Computed values

We ran r2SCAN meta-GGA on PdBi2AgO6 (R3, rhombohedral) and found that its plasma frequency is 0.62 eV, its root-mean-square Fermi velocity is 1.12 ×10⁵ m/s, its electrical resistivity times electron MFP is 155 ×10⁻¹⁶ Ω m², its lowest plasma frequency ωp is 0.60 eV, its Drude plasma energy (maximum over directions) is 0.62 eV and its ρ0λ along the best axis is 148 ×10⁻¹⁶ Ω m².
When Al6Zn2Ni (P-62m, hexagonal) is calculated with r2SCAN meta-GGA, the plasma frequency is 7.15 eV, the root-mean-square Fermi velocity is 10.9 ×10⁵ m/s, the electrical resistivity times electron MFP is 11.1 ×10⁻¹⁶ Ω m², the lowest plasma frequency ωp is 5.69 eV, the Drude plasma energy (maximum over directions) is 9.40 eV and the ρ0λ along the best axis is 6.87 ×10⁻¹⁶ Ω m².
We ran r2SCAN meta-GGA on IrRhY2 (P4/mmm, tetragonal) and found that its plasma frequency is 3.61 eV, its root-mean-square Fermi velocity is 5.87 ×10⁵ m/s, its electrical resistivity times electron MFP is 25.5 ×10⁻¹⁶ Ω m², its lowest plasma frequency ωp is 3.52 eV, its Drude plasma energy (maximum over directions) is 3.78 eV and its ρ0λ along the best axis is 22.6 ×10⁻¹⁶ Ω m².
When ordered Zr2.5Ti0.5Au (P-4m2, tetragonal) is calculated with r2SCAN meta-GGA, the plasma frequency is 2.64 eV, the root-mean-square Fermi velocity is 2.53 ×10⁵ m/s, the electrical resistivity times electron MFP is 19.6 ×10⁻¹⁶ Ω m², the lowest plasma frequency ωp is 2.61 eV, the Drude plasma energy (maximum over directions) is 2.66 eV and the ρ0λ along the best axis is 19.2 ×10⁻¹⁶ Ω m².
We ran r2SCAN meta-GGA on Ni2Pd3Au (P4/mmm) and found that its plasma frequency is 5.88 eV, its root-mean-square Fermi velocity is 4.41 ×10⁵ m/s, its electrical resistivity times electron MFP is 8.66 ×10⁻¹⁶ Ω m², its lowest plasma frequency ωp is 5.34 eV, its Drude plasma energy (maximum over directions) is 6.14 eV and its ρ0λ along the best axis is 7.71 ×10⁻¹⁶ Ω m².
When PtCu2Se4 (Imma, orthorhombic) is calculated with r2SCAN meta-GGA, the plasma frequency is 2.51 eV, the root-mean-square Fermi velocity is 3.11 ×10⁵ m/s, the electrical resistivity times electron MFP is 25.9 ×10⁻¹⁶ Ω m², the lowest plasma frequency ωp is 1.98 eV, the Drude plasma energy (maximum over directions) is 2.97 eV and the ρ0λ along the best axis is 20.2 ×10⁻¹⁶ Ω m².
We ran r2SCAN meta-GGA on Bi3Zr4 (I-43d, cubic) and found that its plasma frequency is 2.31 eV, its root-mean-square Fermi velocity is 2.57 ×10⁵ m/s and its electrical resistivity times electron MFP is 25.2 ×10⁻¹⁶ Ω m².
We ran r2SCAN meta-GGA on Ni4Zr3Sc2 (P21/c, monoclinic) and found that its plasma frequency is 1.91 eV, its root-mean-square Fermi velocity is 1.78 ×10⁵ m/s, its electrical resistivity times electron MFP is 25.7 ×10⁻¹⁶ Ω m², its lowest plasma frequency ωp is 1.59 eV, its Drude plasma energy (maximum over directions) is 2.09 eV and its ρ0λ along the best axis is 21.3 ×10⁻¹⁶ Ω m².
When Ga4CoCa2Ge2 (I4/mmm, tetragonal) is calculated with r2SCAN meta-GGA, the plasma frequency is 3.11 eV, the root-mean-square Fermi velocity is 5.49 ×10⁵ m/s, the electrical resistivity times electron MFP is 29.2 ×10⁻¹⁶ Ω m², the lowest plasma frequency ωp is 1.42 eV, the Drude plasma energy (maximum over directions) is 3.67 eV and the ρ0λ along the best axis is 21.3 ×10⁻¹⁶ Ω m².
When Ag2LaGeSi (I4mm, tetragonal) is calculated with r2SCAN meta-GGA, the plasma frequency is 4.22 eV, the root-mean-square Fermi velocity is 7.56 ×10⁵ m/s, the electrical resistivity times electron MFP is 21.6 ×10⁻¹⁶ Ω m², the lowest plasma frequency ωp is 3.99 eV, the Drude plasma energy (maximum over directions) is 4.33 eV and the ρ0λ along the best axis is 20.8 ×10⁻¹⁶ Ω m².
When Ir5ScY4 (P4/mmm, tetragonal) is calculated with r2SCAN meta-GGA, the plasma frequency is 5.18 eV, the root-mean-square Fermi velocity is 8.50 ×10⁵ m/s, the electrical resistivity times electron MFP is 16.4 ×10⁻¹⁶ Ω m², the lowest plasma frequency ωp is 4.61 eV, the Drude plasma energy (maximum over directions) is 6.17 eV and the ρ0λ along the best axis is 11.3 ×10⁻¹⁶ Ω m².
We ran r2SCAN meta-GGA on Cu3NiCa3 (C2/m, monoclinic) and found that its plasma frequency is 3.25 eV, its root-mean-square Fermi velocity is 4.36 ×10⁵ m/s, its electrical resistivity times electron MFP is 22.3 ×10⁻¹⁶ Ω m², its lowest plasma frequency ωp is 2.65 eV, its Drude plasma energy (maximum over directions) is 3.70 eV and its ρ0λ along the best axis is 18.1 ×10⁻¹⁶ Ω m².